Q: What does GGA-PBE give for alpha-tin ((001) plane strained biaxially by -1%)?
A: The DOS within ~0.2 eV of EF is 0.057 states/eV per atom, the ΔE vs. the undeformed cell is 1.395 meV per atom and the mean in-plane stress (negative in compression) is -0.611 GPa.